Simulation summary

Compound, Symmetry, System, Theory, Remark, Result
Rb₂P₃, Fmmm, -, r²SCAN+rVV10, -, "effective mass of holes in the b direction 0.52 m₀; hole eff. mass (a direction) 1.1 m₀; c-axis hole mass mh,c 1.5 m₀"
ZrSiSe/1L MoSi₂N₄ junction, -, -, r²SCAN+rVV10, -, unrelaxed separation energy per unit area 0.305 J/m2; vertical distance between the monolayer and the surface 3.34 angstrom; contact work function 4.90 eV; VL shift on addition of the two-dimensional layer -0.0790 eV
film of Ag₂SO₄(001) on GeSb₂Te₄(0001), -, -, r²SCAN+rVV10, -, separation work 0.39 J/m2; shortest interatomic distance across the interface 2.90 angstrom; interface dipole 1.05 eV
scheelite lanthanum niobate, -, "Re(Nb) defect, 1 in 8", r²SCAN+rVV10, -, total spin moment per cell 2 μB; largest single-site spin moment (m_max) 0.930 μB
Dy₄CoCd, F4̄3m, -, r2SCAN, -, bare plasma frequency ωpl 1.81 eV; square root of the mean-square Fermi velocity 2.11 ×10⁵ m/s; ρ0 × λ 33.7 ×10⁻¹⁶ Ω m²
Hf2SiO, P63/mmc, +1.5% biaxial strain in the (0001) plane, WC, doubtful, average DOS within approximately ±0.2 eV of the Fermi level 0.322 states/eV per atom
Zn₂SnGeN₄, Pmn2₁, -, r2SCAN, -, elastic constant C44 69.5 GPa; elastic constant C55 71.6 GPa; elastic constant C66 81.7 GPa
Mg2CrO2(BO3), Pbam, -, r²SCAN+U, -, bulk modulus B 175 GPa
In₅N₂PSbAs, Cm, -, r2SCAN, -, average DOS within approximately ±0.4 eV of the Fermi level 0.093 states/eV per atom; largest normal-mode wavenumber at the simulation cell's Brillouin-zone center 488.5 cm-1; alloy formation enthalpy from the Imm2 parent compounds In₅N₂PAs₂ and In₅N₂PSb₂ 1.636 meV per atom
La₂Te₄O₁₁, C2/c, -, r2SCAN, -, elastic constant C44 33.9 GPa; elastic constant C55 35.4 GPa; elastic constant C66 38.9 GPa; elastic constant C15 -15.3 GPa; elastic constant C25 -11.0 GPa; elastic constant C35 -17.4 GPa
Ba2ThO4, Pbam, -, r2SCAN, -, Th NQCC (absolute value) 3943 MHz; position of the highest-frequency peak in the thorium NQR spectrum 1182 MHz
Pd₄PtAgAu₂, P4/mmm, -, r2SCAN, -, DOS(EF) (with SOC) 1.00 per eV per atom
Y6ZnS4, Cmcm, -, r2SCAN, -, imaginary part of the interband dielectric function at 3 eV 5.6; imaginary part of the interband dielectric function at 5 eV 4.5
Y₂O₃(110) with a K(110) overlayer, -, -, r²SCAN+rVV10 with HSE06 band edges, this method failed a lab check: a barrier's change between two metals on one substrate, electron injection barrier 1.20 eV; hole injection barrier 4.48 eV
full-Heusler Co₂MnGa, -, isolated Sr solute atom, r2SCAN, it replaces Mn; with a chemical potential of -0.34 eV for the replaced atom, E_sol relative to the pure solute element 4.72 eV
CsKTl2Se4, I422, I422 order with 33% unlike pairs, PET-MAD-S 1.6+D3(BJ) (machine-learned potential), -, energy relative to the I422 ordering with 100% unlike pairs -5.702 meV per atom